Formula & Symmetry & Method & n∞ & ε_inf & Refractive index at 589 nm & Optical birefringence (λ → ∞) & Birefringence Δn at 589 nm & V-number \\
\hline
Rb2CaThSe4 & P2/m & r2SCAN+rVV10 shifted to the HSE06 gap & 2.21 & 4.87 & 2.34 & 0.105 & 0.137 & 12 \\
C₂₄H₂₀Cl₂N₄ & P1̄ & r2SCAN+rVV10 shifted to the HSE06 gap & 1.92 & 3.67 & 2.02 & 0.668 & 0.832 & 11 \\